ZrSSe/PtSTe van der Waals heterostructure / HSE06 with r2SCAN's spin-orbit shift (remark: unreliable, as it has next to no gap) / calculated lower sheet's gap 1.23 eV / calculated upper sheet's gap 1.38 eV
MoTe₂/WSeS van der Waals heterostructure / HSE06 with r2SCAN's spin-orbit shift / calculated lower sheet's gap 1.90 eV / calculated upper sheet's gap 1.37 eV
PtSTe/WTe₂ van der Waals heterostructure / HSE06 with r2SCAN's spin-orbit shift / calculated lower sheet's gap 1.14 eV / calculated upper sheet's gap 1.23 eV
HfS₂/WSTe van der Waals heterostructure / HSE06 with r2SCAN's spin-orbit shift (remark: unreliable, as it has next to no gap) / calculated lower sheet's gap 1.649 eV / calculated upper sheet's gap 2.007 eV
In2Se3-oct on MoTe2 / HSE06 with r2SCAN's spin-orbit shift (remark: unreliable, as it has next to no gap) / calculated lower sheet's gap 1.367 eV / calculated upper sheet's gap 1.504 eV
PtSeTe on WSeTe / HSE06 with r2SCAN's spin-orbit shift / calculated lower sheet's gap 1.49 eV / calculated upper sheet's gap 1.13 eV
ZrSSe/WSi₂N₄ van der Waals heterostructure / HSE06 with r2SCAN's spin-orbit shift / calculated lower sheet's gap 2.730 eV / calculated upper sheet's gap 1.376 eV
PtSe₂/MoTe₂ van der Waals heterostructure / HSE06 with r2SCAN's spin-orbit shift / calculated lower sheet's gap 1.37 eV / calculated upper sheet's gap 1.74 eV
HfS₂/ZrS₂ van der Waals heterostructure / HSE06 with r2SCAN's spin-orbit shift / calculated lower sheet's gap 1.98 eV / calculated upper sheet's gap 2.01 eV
LaOI/HfS₂ van der Waals heterostructure / HSE06 with r2SCAN's spin-orbit shift / calculated lower sheet's gap 2.01 eV / calculated upper sheet's gap 4.50 eV
MgBr2 on ZrNCl / HSE06 with r2SCAN's spin-orbit shift / calculated lower sheet's gap 2.88 eV / calculated upper sheet's gap 5.90 eV
InOCl on GeS / HSE06 with r2SCAN's spin-orbit shift / calculated lower sheet's gap 2.38 eV / calculated upper sheet's gap 4.25 eV
PtSSe/MoTeS van der Waals heterostructure / HSE06 with r2SCAN's spin-orbit shift / calculated lower sheet's gap 1.49 eV / calculated upper sheet's gap 2.11 eV
WTeSe/Mo₀.₅W₀.₅Se₂ van der Waals heterostructure / HSE06 with r2SCAN's spin-orbit shift / calculated lower sheet's gap 1.759 eV / calculated upper sheet's gap 1.493 eV
InOBr on phosphorene / HSE06 with r2SCAN's spin-orbit shift / calculated lower sheet's gap 1.55 eV / calculated upper sheet's gap 3.65 eV
WSeS/MoS₂ van der Waals heterostructure / HSE06 with r2SCAN's spin-orbit shift / calculated lower sheet's gap 2.07 eV / calculated upper sheet's gap 1.90 eV
HfSSe/WSe₂ van der Waals heterostructure / HSE06 with r2SCAN's spin-orbit shift / calculated lower sheet's gap 1.720 eV / calculated upper sheet's gap 1.411 eV
Mo₀.₂₅W₀.₇₅S₂/WS₂ van der Waals heterostructure / HSE06 with r2SCAN's spin-orbit shift / calculated lower sheet's gap 2.044 eV / calculated upper sheet's gap 2.048 eV
GaTe/MoSe₂ van der Waals heterostructure / HSE06 with r2SCAN's spin-orbit shift / calculated lower sheet's gap 1.79 eV / calculated upper sheet's gap 2.11 eV
PtSTe on HfSSe / HSE06 with r2SCAN's spin-orbit shift / calculated lower sheet's gap 1.411 eV / calculated upper sheet's gap 1.230 eV